Simulation summary

According to DFT (r2SCAN), a (11-20) slab of Ti2TaCu6 [P6/mmm, No. 191] (slab thickness = 10.9 Å) has a γ_surf of 2.44 J/m2.